Simulation summary

## barium tetragermanate-type BaSi4O9 [P321], O-site N, on the 6g position, fractional coordinates 0.11, 0.79, 0.33
r²SCAN with HSE06 band edges results
remark: further charges may be stable
ZPL of the conduction-band-to-defect transition (initial charge state 0): 3.91 eV
Franck-Condon shift dFC for capture of an electron by a center of charge 0: 1.51 eV
⟨ħω⟩ (e⁻ capture, initial q = 0): 87 meV
lower bound on the HR factor for electron capture at charge 0: 17.4
emission peak energy for radiative electron capture in charge state 0: 2.41 eV

## HeLa16 [P3m1], NM calculation
DFT-r2SCAN results
formation energy per atom: 0.07 eV per atom